[r2SCAN] AgAsSnS₄ in Imma: unit-cell volume = 620.6 Å³, number of formula units Z = 4, volume per atom = 22.16 Å³
[r2SCAN] ZrCr₄N₅ in C2/m: unit-cell volume = 193.0 Å³, number of atoms in the cell = 20
[CHGNet 0.3.0 (machine-learned potential)] CdMnOS in P4/nmm (remark: not the ground state): unit-cell volume (8 atoms) = 150.7 Å³
[r2SCAN+rVV10] C₁₉H₁₄Cl₂O₃ in P2₁: unit-cell volume (76 atoms) = 796.5 Å³